{"compound": "HfZr3S8", "space_group": "Cmmm", "method": "r2SCAN", "volume of the unit cell [Å³]": 485.4, "number of formula units Z": 2}
{"compound": "InAl4AsPSb3", "space_group": "Cm, #8", "method": "PBEsol", "volume of the unit cell [Å³]": 536.0, "number of formula units Z": 2}
{"compound": "ZnCdGeSe4", "space_group": "I-4, #82", "method": "PBEsol", "volume of the unit cell (14 atoms) [Å³]": 359.1, "volume per atom [Å³]": 25.65}
{"compound": "SrPdAl", "space_group": "P4/nmm", "method": "r2SCAN", "volume of the unit cell (6 atoms) [Å³]": 146.2}
{"compound": "Ti6GaSn", "space_group": "P-6m2, #187", "method": "PBEsol", "volume of the unit cell (Z = 1) [Å³]": 132.7}
{"compound": "TaWGe2", "space_group": "Pm, #6", "method": "PET-OMat-S (machine-learned potential)", "volume of the unit cell (4 atoms) [Å³]": 67.49, "volume per atom [Å³]": 16.87}
{"compound": "LaAu2GaAl", "space_group": "P4/nmm, #129", "method": "r2SCAN", "volume of the unit cell (10 atoms) [Å³]": 208.2}
{"compound": "Li9NTe3", "space_group": "Pm-3m, #221", "method": "HSE06", "volume of the unit cell (13 atoms) [Å³]": 221.8, "volume per atom [Å³]": 17.06}
{"compound": "SrSb2O6", "space_group": "P63/mcm, #193", "method": "r2SCAN", "volume of the unit cell (Z = 2) [Å³]": 262.8, "volume per atom [Å³]": 14.60}
{"compound": "Ag9Si2O8(NO3)", "space_group": "P1, #1", "method": "r2SCAN+rVV10", "volume of the unit cell (Z = 1) [Å³]": 311.0}
{"compound": "In2Ga5Sb7", "space_group": "R3m, #160", "method": "HSE06", "volume of the unit cell (hexagonal axes) [Å³]": 1288, "number of formula units Z": 3, "volume per atom [Å³]": 30.67}
{"compound": "β-tridymite SiO2", "space_group": "P63/mmc", "method": "MACE-MPA-0 (machine-learned potential)", "volume of the unit cell (12 atoms) [Å³]": 207.5}
{"compound": "MnFe3B4", "space_group": "Cm, #8", "method": "r2SCAN", "volume of the unit cell [Å³]": 130.7, "number of atoms in the cell": 16, "volume per atom [Å³]": 8.168}
{"compound": "Mn2FeGa", "space_group": "P4/mmm", "method": "HISS", "remark": "doubtful: it relaxed to a cell whose proportions differ from the given one's by over 8%", "volume of the unit cell [Å³]": 61.56, "number of atoms in the cell": 4}
{"compound": "AgAt", "space_group": "F-43m, #216", "method": "HSE06", "volume of the unit cell (8 atoms) [Å³]": 314.5}
{"compound": "Ga3AsSe2", "space_group": "P3m1", "method": "r2SCAN+rVV10", "volume of the unit cell [Å³]": 143.6, "number of atoms in the cell": 6}